At the r2SCAN level, CaHf2SeS3 (Pm, monoclinic) shows a ρ of 6.17 g/cm3, an E_hull (compound itself excluded from the hull) of 63 meV/atom, a cohesive energy of 5.60 eV/atom and an electronic DOS g(E_F) of 0.33 per eV per atom.